Calculated properties

When GaAl₅ (space group P-3m1, trigonal) is calculated with DFT-r2SCAN, the density of states at the Fermi level is 0.38 per eV per atom.

We ran DFT-r2SCAN on HoRu₂Ge₂ (space group I4/mmm, tetragonal) and found that its density of states at the Fermi level is 0.43 per eV per atom.